Calculated properties

Within PBEsol+DMFT, LaRuPtSi2 in P4/nmm is found to have a Sommerfeld coefficient of 5.435 mJ/(mol K²).
Within PBEsol+DMFT, Ti2WAl9 in Fmmm is found to have a Sommerfeld coefficient of 10.43 mJ/(mol K²).
Ta6FeGa2 in P-62m was studied in PBEsol+DMFT, where its Sommerfeld coefficient equals 11.556 mJ/(mol K²).
Within PBEsol+DMFT, PtPd in Pmmn is found to have a Sommerfeld coefficient of 9.562 mJ/(mol K²).
Ti4FeC2N3 in R3m was studied in PBEsol+DMFT, where its Sommerfeld coefficient equals 4.37 mJ/(mol K²).
Within PBEsol+DMFT, Mg2Cr2O7 in C2/m is found to have a Sommerfeld coefficient of 72.28 mJ/(mol K²).
Within PBEsol+DMFT, the (100) Y2ZrCo2 surface in Immm (slab thickness = 3.8 Å) is found to have a Sommerfeld coefficient of 8.005 mJ/(mol K²).
NiAl2S4 in C2/m (on the lattice of NiCr2S4) was studied in PBEsol+DMFT, where its Sommerfeld coefficient equals 15.253 mJ/(mol K²).
CaMg2NiSe4 in Fmmm was studied in PBEsol+DMFT, where its Sommerfeld coefficient equals 9.400 mJ/(mol K²).
Ni2AuZn in P4/mmm was studied in PBEsol+DMFT, where its Sommerfeld coefficient equals 23.680 mJ/(mol K²).
PtCuS2 in Pmna was studied in PBEsol+DMFT (remark: doubtful: differences from other cells or methods may come from unequal k-meshes, smearings or other settings), where its Sommerfeld coefficient equals 3.344 mJ/(mol K²).
TaNbAu in P4/nmm (on the lattice of TaNbPd) was studied in PBEsol+DMFT, where its Sommerfeld coefficient equals 4.998 mJ/(mol K²).
Within PBEsol+DMFT, SrNbO3 in I4/mcm is found to have a Sommerfeld coefficient of 4.450 mJ/(mol K²).
Within PBEsol+DMFT, a sheet of MoVPt2Se8 in P2 (1-layer) is found to have a Sommerfeld coefficient of 21.47 mJ/(mol K²).
Within PBEsol+DMFT, CrNiP in Pnma (remark: not the ground state) is found to have a Sommerfeld coefficient of 34.29 mJ/(mol K²).
HfAuNiCu in Pmmm was studied in PBEsol+DMFT, where its Sommerfeld coefficient equals 10.276 mJ/(mol K²).
Within PBEsol+DMFT, Ta3Ni4 in I4/mmm (+1% uniaxial strain along [100]) is found to have a Sommerfeld coefficient of 9.520 mJ/(mol K²).
Within PBEsol+DMFT, a (110) film of HfIrSn (around 9 angstroms thick, outermost iridium swapped out for cobalt) is found to have a Sommerfeld coefficient of 4.077 mJ/(mol K²).
Within PBEsol+DMFT, TiHfNiAu in P4mm is found to have a Sommerfeld coefficient of 6.784 mJ/(mol K²).
Within PBEsol+DMFT, Cd2LaRh in Cmcm (+3% uniaxial strain along [010]) is found to have a Sommerfeld coefficient of 5.732 mJ/(mol K²).
CoZn6Pd in P4/mmm (P = 20 GPa) was studied in PBEsol+DMFT, where its Sommerfeld coefficient equals 10.256 mJ/(mol K²).
Nb6AlSn in Pm-3 was studied in PBEsol+DMFT, where its Sommerfeld coefficient equals 35.576 mJ/(mol K²).
NiAuCu3In in P3m1 was studied in PBEsol+DMFT, where its Sommerfeld coefficient equals 8.244 mJ/(mol K²).
Fe3CoMn2 in P4/mmm was studied in PBEsol+DMFT, where its Sommerfeld coefficient equals 43.116 mJ/(mol K²).